DFT results

crystal	symmetry	theory	result
Mn1 Pt2 Sr2	#71	r2SCAN meta-GGA	mean Bader basin volume V_Bader of Sr 19.5 Å³; mean Bader basin volume V_Bader of Mn 19.9 Å³; mean Bader basin volume V_Bader of Pt 30.5 Å³
Al1 C1 Mn1 Sc2	#123	r2SCAN meta-GGA	imaginary part of the dielectric constant due to interband transitions at 3 eV 15; imaginary part of the dielectric constant due to interband transitions at 5 eV 7.0
MgVPd4	P4/mmm	r2SCAN meta-GGA	V/N 14.9 A^3/atom
herderite (CaBe(PO4)F)	-	r2SCAN meta-GGA	Vzz at the Ca nucleus -1.59 ×10²¹ V/m²; EFG asymmetry (Ca) 0.97; magnitude of the Ca quadrupole coupling constant 1.57 MHz; highest Ca NQR frequency 0.302 MHz; Vzz at the Be nucleus 0.159 ×10²¹ V/m²; EFG asymmetry (Be) 0.95